Task: estimate the PBE0 result for Ba3V2O8 (R-3m) (+0.75% uniaxial strain along [1-100]).
Answer: computed band gap 6.14 eV
When unstrained Ba3V2O8 (rhombohedral, R-3m) is measured, the optical gap is 4.0 eV (fundamental absorption boundary, optical absorption).

Q: What does PET-OMAD-S (machine-learned potential) give for YSn3N4 (P63/mmc)?
A: The volume is 14.2 Å³/atom.

Task: estimate the r²SCAN result for MgInGa2 (P4/mmm, #123).
Answer: width of hyperbolic range 0.00 eV and mean interband ε2 from 800 to 2500 nm 76

Q: What does r²SCAN give for Ti2AuZn (P4/mmm, #123)?
A: The states at the Fermi level is 0.60 per eV per atom.

Q: What does Boltzmann equation in r2SCAN give for SrCa3O4 (Pm-3m, #221)?
A: The share of the lattice thermal conductivity that is tunnelling between modes at 300 K by the Boltzmann equation in r2SCAN is 3.00 %, the ratio of the best direction's lattice thermal conductivity to the worst's at 300 K by the Boltzmann equation in r2SCAN is 1.00, the lattice thermal conductivity in its worst direction at 300 K by the Boltzmann equation in r2SCAN is 11.02 W/(m K), the mean width of the phonons, as a share of their frequency, at 300 K by the Boltzmann equation in r2SCAN is 2.90 %, the mean lattice thermal conductivity at 300 K by the Boltzmann equation in r2SCAN is 11.02 W/(m K) and the mean lattice thermal conductivity in r2SCAN at 300 K in grains of 20 nm is 3.8 W/(m K).

Task: estimate the r²SCAN result for Ca4AgAuN2 (Amm2, #38).
Answer: electrons per atom (filled shells, Ag 4d) 9.9, band centre from the Fermi level (filled shells, Ag 4d) -4.84 eV, electrons per atom (filled shells, Au 5d) 9.9, band centre from the Fermi level (filled shells, Au 5d) -4.31 eV, electrons per atom (filled shells, N 2p) 4.8 and band centre from the Fermi level (filled shells, N 2p) -1.50 eV

Task: estimate the r2SCAN+rVV10 result for Rb2PbCdCl6 (Fm-3m).
Answer: mean Bader basin volume (Rb) 32.6 Å³, mean Bader basin volume (Pb) 22.3 Å³, mean Bader basin volume (Cd) 15.2 Å³ and mean Bader basin volume (Cl) 34.8 Å³

Task: estimate the HSE result for Li2GdScF8 (I-4, #82).
Answer: computed band gap 8.83 eV

Task: estimate the r²SCAN result for AuVSe2 (R-3m, #166) (at 15 GPa).
Answer: lattice constant a 3.144 Å, lattice constant c 23.80 Å, density 9.919 g/cm³, mean distance to the nearest neighbour 2.396 Å and mean distance from the Se site to its 4 nearest neighbours 2.396 Å

Q: What does r²SCAN give for Ni substituting for Zn in Zn2AlTe4 (P-42m) (1 in 8)?
A: The substitution energy is 0.94 eV.

Q: What does r²SCAN give for Hf3N (R-3c, #167) (remark: metallic, and in good metals electrons carry most of the heat)?
A: The electronic thermal conductivity by Wiedemann Franz at 300 K is 9.9 W/(m K), the bulk over shear modulus is 1.83, the longitudinal sound speed is 4.59 km/s, the transverse sound speed is 2.58 km/s, the mean sound speed is 2.87 km/s, the Debye temperature is 330 K and the minimum lattice thermal conductivity is 0.81 W/(m K).

Q: What does r²SCAN give for BaSi6 (Im-3m, #229)?
A: The absorption of a small sphere in water (400 to 700 nm) is 6.7 μm²/μm³ and the absorption of a small sphere in water (700 to 1350 nm) is 11 μm²/μm³.

Q: What does r2SCAN+rVV10 give for NaCl-type BaPo?
A: The bulk modulus is 29 GPa.

Q: What does r2SCAN+rVV10 give for CsK2Np3S8 (Pc, #7)?
A: The volume is 31.9 Å³/atom.

Q: What does r²SCAN give for RbCuO (I4/mmm) (at 300 K)?
A: The median free path (heat carriers) is 17 nm, the median speed (heat carriers) is 1.5 km/s and the median lifetime (heat carriers) is 9.6 ps.

Task: estimate the r2SCAN's bands fitted to HSE06's (with spin-orbit coupling) result for ThCoBi (F-43m) (temperature: 900, bands: hse06, carriers: holes, doping: 19).
Answer: band gap of the bands used, in HSE06 with spin-orbit coupling 0.97 eV